Computed values

Crystal; Space group; Method; Elastic constant (C44) [GPa]; Elastic constant (C55) [GPa]; Elastic constant (C66) [GPa]
BaSr2SnSe4; Imma; r²SCAN+rVV10; 16.9; 17.0; 48.2